DFT results

| formula | method | smallest supercell area lattice-matched to diamond(001) within 2% [Å²] | ε_misfit (best simple match on diamond(001)) [%] |
|---|---|---|---|
| FeB-type zirconium monogermanide | r2SCAN | 76 | 9.1 |